ordered K₀.₈Na₀.₂F [R3̄m, no. 166] by r2SCAN → mean electron mass 0.56 m_e
RbInO₂ [R3m, no. 160] by r2SCAN → mean electron mass 0.30 m_e
GdIrZn4 [F-43m] by r2SCAN → mean electron mass 1.20 m_e
NaAgPbBr₄ [Imma, no. 74] by r2SCAN+rVV10 → mean electron mass 0.51 m_e
Li₄IrTcO₆ [C2, no. 5] by r2SCAN → mean electron mass 7.20 m_e
C10H20O6 [P21] by r2SCAN+rVV10 → mean electron mass 1.60 m_e
RbMgAs [P4/nmm, no. 129] by PBEsol+D3(BJ) → mean electron mass 0.14 m_e
Zn₂PtO₄ [Imma, no. 74] by r2SCAN → mean electron mass 0.47 m_e
CuCoIrO₆ [P31c, no. 159] by r2SCAN+U → mean electron mass 3.80 m_e
MgSeO₃ [Pnma, no. 62] by r2SCAN → mean electron mass 1.30 m_e
C₃₀H₂₂N₆ [P1̄, no. 2] by r2SCAN+rVV10 → mean electron mass 20.00 m_e
HgOsBr₆ [C2/c, no. 15] by r2SCAN+rVV10 → mean electron mass 4.30 m_e
GdCo₂CmO₆ [Pmc2₁, no. 26] by r2SCAN+U → mean electron mass 1.20 m_e
ordered Mg₀.₂Cd₀.₈Se [I4̄, no. 82] by PBEsol+D3(BJ) → mean electron mass 0.10 m_e
Bi₄V₂O₁₁ [Cm, no. 8] by r2SCAN → mean electron mass 4.40 m_e
Ca₄GeS₅ [I4, no. 79] by PBEsol (remark: doubtful) → mean electron mass 0.44 m_e
YNbS₄ [P2/c, no. 13] by OFR2 → mean electron mass 1.21 m_e
rutile SnO₂ by SCAN → mean electron mass 0.21 m_e; vs measured: electron mass = 0.3 m_e (density-of-states)
NaGdTe₄ [P4/nbm, no. 125] by r2SCAN+rVV10 → mean electron mass 0.76 m_e
CrWO₄ [Cmmm, no. 65] by r2SCAN+U → mean electron mass 0.68 m_e
Zn₄SSeTe₂ [P3m1, no. 156] by LDA → mean electron mass 0.11 m_e
BaCdP [C2/m, no. 12] by r2SCAN+rVV10 → mean electron mass 0.36 m_e
Cs3NdAc2Se6 [C2/m] by r2SCAN+rVV10 → mean electron mass 0.52 m_e
ZnCdSn₃O₈ [Cm, no. 8] by AM05 → mean electron mass 0.23 m_e